DFT results

Formula & Symmetry & Functional & Unit-cell volume [Å³] & Number of formula units Z \\
\hline
LaCaBa$_2$Sb$_3$ & P3c1, #158 & r2SCAN+rVV10 & 1528 & 6 \\